## amorphous Hf57Ta22Al21 oxide
DFT (r2SCAN) results
remark: a learned potential made the glass
low-frequency dielectric constant: 17.371

## ScCu4Cd (F-43m)
hybrid DFT (HSE06) results
density of states N(E) averaged over approximately E_F ± 0.2 eV: 0.395 states/eV per atom
Hill shear modulus: 58.69 GPa
modulus of elasticity (Hill average): 148.9 GPa
elastic stiffness coefficient c11: 175.0 GPa
elastic stiffness coefficient c12: 72.99 GPa
elastic stiffness coefficient c44: 64.46 GPa

## Xe (P63/mmc)
G0W0+BSE results
binding energy E_b of the lowest-energy direct exciton: 1.584 eV
excitation energy of the lowest-lying bright excitonic state: 7.848 eV
refractive index at 589 nm including excitonic effects: 1.492
experimental value: Xe (solid, Fm-3m): exciton binding energy = 1 eV (Frenkel exciton, gap minus lowest exciton energy), refractive index = 1.443 (at 546.1 nm, solid at the triple point)

## zincblende indium phosphide, complex formed by substitutional beryllium on the indium site and substitutional nitrogen on the phosphorus site
DFT (r2SCAN) results
transition level (2+/-) above E_v: -0.17 eV

## Mg2ZrRh3 (P4/mmm)
DFT (r2SCAN) results
Zr 4d orbital occupancy per atom: 2.9
zirconium 4d band centre (filled states only, Fermi level at zero): -3.06 eV
Rh 4d orbital occupancy per atom: 8.6
rhodium 4d band centre (filled states only, Fermi level at zero): -2.38 eV

## spinel CdSc2Se4, 600 K
r²SCAN+rVV10 results
cutoff frequency for 50% of the phonon heat transport: 31 cm⁻¹
cutoff frequency for 90% of the phonon heat transport: 106 cm⁻¹

## MgMnNi4Au2N2 (I4/mmm), -1% biaxial strain in the (100) plane
hybrid DFT (HSE06) results
remark: not the ground state; doubtful
total energy per atom referenced to zero strain: 2.187 meV per atom
average in-plane stress (σ_xx + σ_yy)/2 (tensile > 0): -2.933 GPa

## Fr2LiEuBr6 (#225)
hybrid DFT (HSE06) results
calculated band-gap energy: 1.41 eV

## Cs2AgPuI6 (#12)
r²SCAN+U results
energy above hull (E_hull): 0.0 meV per atom
mass density: 5.06 g/cm³

## Ti4Zn5Ga2 (#10)
DFT (r2SCAN) results
Ga–Ga nearest-neighbor distance: 2.49 Å
d_NN(Zn–Ga): 2.54 Å
Zn–Zn nearest-neighbor distance: 2.56 Å
d_NN(Ti–Ga): 2.73 Å
d_NN(Ti–Zn): 2.79 Å

## bismuth tungstate (Bi2WO6) (#41)
DFT (r2SCAN) results
b-axis hole effective mass: 2.1 m0
hole mass parallel to the c-axis: 5.6 m0
a-axis hole effective mass: 6.1 m0

## V(SO4)2 (P1)
r²SCAN+U results
[1−10] hole mass: 6.8 m0
effective mass of holes in a direction inclined at 22° to [11−1]: 29 m0

## MgAl2GeN4 (#121)
SG4 results
elastic stiffness coefficient c33: 234.2 GPa
elastic stiffness coefficient c44: 154.9 GPa
ν_H: 0.274
longitudinal acoustic velocity (polycrystalline average): 8.965 km/s
aggregate shear-wave velocity V_S: 5.005 km/s
θ_D from elastic constants: 745.6 K

## InTaS2 (P63/mmc)
r²SCAN+rVV10 results
unscreened plasma frequency: 3.12 eV
rms band velocity at the Fermi level: 4.46 ×10⁵ m/s
ρ_0λ product: 24.2 ×10⁻¹⁶ Ω m²
lowest Drude plasma frequency: 2.54 eV
max. plasma freq.: 3.37 eV
electrical resistivity times electron mean free path (ρ·λ) for transport along the best axis: 20.6 ×10⁻¹⁶ Ω m²

## Y4C2F (#74)
DFT (r2SCAN) results
average Bader volume of Y: 17.7 Å^3
average Bader volume of C: 20.4 Å^3
average Bader volume of F: 14.1 Å^3

## MgRu5Si4 (P4/mmm)
DFT (r2SCAN) results
unscreened plasma frequency: 5.34 eV
rms band velocity at the Fermi level: 6.49 ×10⁵ m/s
ρ_0λ product: 13.1 ×10⁻¹⁶ Ω m²
lowest Drude plasma frequency: 3.11 eV
max. plasma freq.: 6.16 eV
electrical resistivity times electron mean free path (ρ·λ) for transport along the best axis: 10.1 ×10⁻¹⁶ Ω m²

## LaBePuN3 (#2)
DFT (r2SCAN) results
energy above hull (E_hull): 20 meV per atom
cohesive energy (E_coh): 5.62 eV per atom
mass density: 8.25 g/cm³
SOC-corrected formation energy: -1.421 eV per atom

## CaIrGe (#62), Ir-193 Moessbauer spectrometry
DFT (r2SCAN) results
isomer shift at Ir nuclei with respect to a metallic Ir absorber: 0.04 mm/s

## C14H18N2O5 (#2)
hybrid DFT (HSE06) results
calculated band-gap energy: 3.86 eV

## Ta4Al2CN (P-3m1)
DFT (PBEsol) results
remark: without LO-TO splitting
ω_max(Γ): 698 cm⁻¹

## KYTe2 (R-3m)
r²SCAN and r²SCAN+rVV10 results
static dielectric constant: 11.4

## ordered Ba0.5Sr0.5Al2O4 (#44)
DFT (r2SCAN) results
remark: signs depend on the cell's orientation
frequency-doubling coefficient d33: -0.70 pm/V
frequency-doubling coefficient d32: 0.60 pm/V
frequency-doubling coefficient d31: 0.45 pm/V

## ordered In0.25Ga0.75Sb0.75As0.25 (#25), uniaxial strain ε = +0.75% along [100]
WC results
calculated band-gap energy: 0.00 eV

## BaAgScS3 (#62), scandium-on-barium antisite
r²SCAN with HSE06 band edges results
remark: further charges may be stable
PL FWHM (300 K, hole capture, initial charge 0): 0.31 eV

## Hg-1223 (Ba2Ca2Cu3HgO8) (#123)
hybrid DFT (HSE06) results
calculated band-gap energy: 1.37 eV

## cobalt carbodiimide (CoCN2) (#166)
WC results
remark: doubtful: it includes the strain energy of another functional's geometry
ΔH_f: 0.18 eV per atom

## Sr2AgRhO6 (#14)
DFT (r2SCAN) results
calculated E_g (insulating spin channel): 2.30 eV

## Rb3CoH6 (Fm-3m), +1.2% biaxial strain in the (111) plane
TASK results
median photon energy hν for optical transitions: 9.221 eV

## amorphous Si28Te72
DFT (r2SCAN) results
remark: a learned potential made the glass
low-frequency dielectric constant: 10.581

## ordered Ba0.75Sr0.25I2 (#139)
r²SCAN+rVV10 results
d_NN(Sr–I): 3.49 Å
d_NN(Ba–I): 3.56 Å

## Ag2PdAuBr6 (#1)
r²SCAN+rVV10 results
energy above hull (E_hull): 56 meV per atom
cohesive energy (E_coh): 2.65 eV per atom
mass density: 6.20 g/cm³
SOC-corrected formation energy: -0.291 eV per atom

## romarchite (tin monoxide), complex formed by substitutional nitrogen on the oxygen site and substitutional sodium on the tin site
hybrid DFT (HSE06) results
binding energy of the complex (energy cost of separating the pair) for Fermi level at the valence band maximum: -0.77 eV
binding energy of the complex (energy cost of separating the pair) for Fermi level in the middle of the gap: -0.77 eV
binding energy of the complex (energy cost of separating the pair) for Fermi level at the conduction band minimum: -0.77 eV
binding energy of the complex (energy cost of separating the pair) for neutral defects: -0.77 eV